Calculated properties

BaIr2Ge2 (space group I4/mmm) | r2SCAN | cell volume per atom 21 Å³ per atom
GaN, substitutional Sn on the Ga site next to substitutional As on the N site | HSE06 | binding energy of the complex (Fermi energy at the valence band edge, positive = bound) -0.53 eV | binding energy of the complex (Fermi energy at mid-gap, positive = bound) -0.13 eV | binding energy of the complex (Fermi energy at the conduction band edge, positive = bound) -0.13 eV | binding energy of the complex (neutral pair from neutral constituents, positive = bound) -0.13 eV
Mg2Hg3OTe4 (space group R3m) | MACE-MPA-0 (machine-learned potential) | cell volume per atom 32 Å³ per atom
YTa2Fe2 (space group I4/mmm) | r2SCAN | 450 nm reflectance 52 % | 550 nm reflectance 53 % | 633 nm reflectance 52 % | 650 nm reflectance 52 %
dolomite-type BaTi(BO3)2 | r2SCAN | percent a-axis strain at 1% volumetric strain 0.06 | axial strain εc (%) at a volume strain of 1% 0.89
La2YbH8 (space group Immm) | r2SCAN | 400–700 nm absorption cross section per volume of a sphere in water in the small-particle limit 4.6 μm²/μm³ | 700–1350 nm absorption cross section per volume of a sphere in water in the small-particle limit 3.8 μm²/μm³
Lu2ZnO4 (space group C2/m), conduction electrons | r²SCAN + spin-orbit coupling | maximum power factor per unit relaxation time (PF/τ) at 300 K 2.9 ×10¹⁰ W/(m K² s) | maximum power factor per unit relaxation time (PF/τ) at 600 K 7.8 ×10¹⁰ W/(m K² s) | maximum power factor per unit relaxation time (PF/τ) at 900 K 13 ×10¹⁰ W/(m K² s)
CaLaFeVO6 (space group Pc) | r²SCAN+U shifted to the HSE06 gap | static refractive index n(0) 2.26 | optical permittivity ε_opt 5.11 | real refractive index (589 nm) 2.38 | optical birefringence (λ → ∞) 0.055 | birefringence (λ = 589 nm) 0.048 | direct absorption onset at α = 1 μm⁻¹ 2.54 eV